Computed values

When tetragonal Ti-Nb-Ir compound Ti2Nb2Ir (space group I4/mmm, #139) is calculated with r2SCAN, the Vzz at the Ti nucleus is 0.03 ×10²¹ V/m², the Vzz at the Nb nucleus is 4.15 ×10²¹ V/m², the asymmetry parameter of the electric field gradient at Nb is 0.00, the absolute value of eQV_zz/h at the niobium nucleus is 32.1 MHz and the Nb NQR frequency ν_NQR (highest line) is 5.36 MHz.

We ran r²SCAN+U on monoclinic calcium vanadium oxide CaVO3 (space group C2/c, #15) and found that its Vzz at the Ca nucleus is -1.93 ×10²¹ V/m², its asymmetry parameter of the electric field gradient at Ca is 0.79, its absolute value of eQV_zz/h at the calcium nucleus is 1.90 MHz, its Ca NQR frequency ν_NQR (highest line) is 0.381 MHz, its Vzz at the V nucleus is 3.32 ×10²¹ V/m² and its asymmetry parameter of the electric field gradient at V is 0.53.

We ran r²SCAN+rVV10 on tetragonal La-In-Bi compound LaInBi2 (space group P4/mmm, #123) and found that its Vzz at the La nucleus is 1.34 ×10²¹ V/m², its asymmetry parameter of the electric field gradient at La is 0.00, its absolute value of eQV_zz/h at the lanthanum nucleus is 6.66 MHz, its La NQR frequency ν_NQR (highest line) is 1.43 MHz, its Vzz at the In nucleus is -13.0 ×10²¹ V/m² and its asymmetry parameter of the electric field gradient at In is 0.00.

When orthorhombic La-Cu-In compound LaCu6In6 (space group Immm, #71) is calculated with r2SCAN, the Vzz at the La nucleus is -2.69 ×10²¹ V/m², the asymmetry parameter of the electric field gradient at La is 0.59, the absolute value of eQV_zz/h at the lanthanum nucleus is 13.4 MHz and the La NQR frequency ν_NQR (highest line) is 2.76 MHz.

We ran r2SCAN on tetragonal silver copper tin sulfide Ag2CuSnS4 (space group I-4, #82) and found that its Vzz at the S nucleus is 10.7 ×10²¹ V/m², its asymmetry parameter of the electric field gradient at S is 0.13, its absolute value of eQV_zz/h at the sulfur nucleus is 17.9 MHz and its S NQR frequency ν_NQR (highest line) is 9.00 MHz.

We ran r2SCAN on orthorhombic Ca-Y-Zn compound CaYZn4 (space group Immm, #71) and found that its Vzz at the Ca nucleus is -1.66 ×10²¹ V/m², its asymmetry parameter of the electric field gradient at Ca is 0.87, its absolute value of eQV_zz/h at the calcium nucleus is 1.63 MHz, its Ca NQR frequency ν_NQR (highest line) is 0.321 MHz, its Vzz at the Y nucleus is 2.21 ×10²¹ V/m² and its asymmetry parameter of the electric field gradient at Y is 0.00.

We ran r²SCAN+rVV10 on tetragonal cesium scandium bromide Cs2ScBr5 (space group I4mm, #107) and found that its Vzz at the Cs nucleus is 2.64 ×10²¹ V/m², its asymmetry parameter of the electric field gradient at Cs is 0.27, its absolute value of eQV_zz/h at the cesium nucleus is 0.219 MHz, its Cs NQR frequency ν_NQR (highest line) is 0.047 MHz, its Vzz at the Sc nucleus is 3.26 ×10²¹ V/m² and its asymmetry parameter of the electric field gradient at Sc is 0.00.

When triclinic C12H16CdN2O10 (space group P-1, #2) is calculated with r²SCAN+rVV10, the Vzz at the N nucleus is -7.23 ×10²¹ V/m², the asymmetry parameter of the electric field gradient at N is 0.21, the absolute value of eQV_zz/h at the nitrogen nucleus is 3.57 MHz, the N NQR frequency ν_NQR (highest line) is 2.87 MHz, the Vzz at the Cd nucleus is -8.43 ×10²¹ V/m² and the asymmetry parameter of the electric field gradient at Cd is 0.89.

We ran r2SCAN on rhombohedral titanium molybdenum antimonide Ti3Mo3Sb2 (space group R32, #155) and found that its Vzz at the Ti nucleus is -2.60 ×10²¹ V/m², its asymmetry parameter of the electric field gradient at Ti is 0.15, its absolute value of eQV_zz/h at the titanium nucleus is 15.5 MHz, its Ti NQR frequency ν_NQR (highest line) is 3.32 MHz, its Vzz at the Mo nucleus is 4.73 ×10²¹ V/m² and its asymmetry parameter of the electric field gradient at Mo is 0.38.

We ran r2SCAN on orthorhombic Ba-In compound BaIn2 (space group Imma, #74) and found that its Vzz at the Ba nucleus is 4.74 ×10²¹ V/m², its asymmetry parameter of the electric field gradient at Ba is 0.03, its absolute value of eQV_zz/h at the barium nucleus is 27.0 MHz, its Ba NQR frequency ν_NQR (highest line) is 13.5 MHz, its Vzz at the In nucleus is -1.93 ×10²¹ V/m² and its asymmetry parameter of the electric field gradient at In is 0.53.

We ran r2SCAN on tetragonal Ir-Ga-Al compound Ir2GaAl (space group P4/mmm, #123) and found that its Vzz at the Ga nucleus is -0.66 ×10²¹ V/m², its asymmetry parameter of the electric field gradient at Ga is 0.00, its absolute value of eQV_zz/h at the gallium nucleus is 2.71 MHz, its Ga NQR frequency ν_NQR (highest line) is 1.36 MHz, its Vzz at the Al nucleus is 0.24 ×10²¹ V/m² and its asymmetry parameter of the electric field gradient at Al is 0.00.

We ran r2SCAN on orthorhombic Sr-Rh-Zn compound SrRhZn (space group Pnma, #62) and found that its Vzz at the Sr nucleus is 2.38 ×10²¹ V/m², its asymmetry parameter of the electric field gradient at Sr is 0.94, its absolute value of eQV_zz/h at the strontium nucleus is 17.6 MHz, its Sr NQR frequency ν_NQR (highest line) is 2.71 MHz, its Vzz at the Rh nucleus is 4.07 ×10²¹ V/m² and its asymmetry parameter of the electric field gradient at Rh is 0.76.